## Ga4GeSb2Te (101) surface in I-42m, no. 121, a half-occupied layer of Te termination above Ga, from the bulk band edges
HSE06 results
surface electron affinity: 4.11 eV